DFT results

sodium metabismuthate (space group R3̄c, no. 167)
functional: AM05
unit cell volume (hexagonal axes, Z = 6): 421.5 Å³

ordered W₀.₂₅Mo₀.₇₅ (space group Fm3̄m, no. 225)
functional: DFT-r2SCAN
unit cell volume (16 atoms): 251.4 Å³

monoclinic sodium cobalt orthosilicate
functional: DFT-r2SCAN
unit cell volume (16 atoms): 200.5 Å³

CuAu-I-type GaSb₀.₅As₀.₅
functional: DFT-PBE
unit cell volume: 107.7 Å³
number of atoms in the cell: 4